Simulation summary

We ran DFT-PBEsol on BaPt2Al2 in I4/mmm (wavelength: 633, thickness: 10) and found that its yellowness (b*) is 19, its C* (CIE L*C*h) is 19, its α_sol (flat surface) is 33 %, its T_vis (daylight, 10 nm thick film) is 38 %, its hyperbolic bandwidth is 0.00 eV and its variation of reflectance R with polarisation at 633 nm is 13 points.

We ran DFT-PBEsol on tetragonal CaY2C6 in I4/mmm, tetragonal (wavelength: 532, thickness: 10) and found that its yellowness (b*) is 79, its C* (CIE L*C*h) is 79, its α_sol (flat surface) is 31 %, its T_vis (daylight, 10 nm thick film) is 87 %, its hyperbolic bandwidth is 0.08 eV and its variation of reflectance R with polarisation at 532 nm is 19 points.

We ran DFT (r2SCAN) on TlIrO3 in P63/mmc (wavelength: 633, thickness: 10) and found that its yellowness (b*) is -8, its C* (CIE L*C*h) is 8, its α_sol (flat surface) is 69 %, its T_vis (daylight, 10 nm thick film) is 76 %, its hyperbolic bandwidth is 1.03 eV and its variation of reflectance R with polarisation at 633 nm is 16 points.

When Pd2GaAl in Fm-3m (wavelength: 633, thickness: 10) is calculated with DFT-PBEsol, the yellowness (b*) is 1, the C* (CIE L*C*h) is 16, the α_sol (flat surface) is 30 %, the T_vis (daylight, 10 nm thick film) is 55 %, the hyperbolic bandwidth is 0.00 eV and the variation of reflectance R with polarisation at 633 nm is 0 points.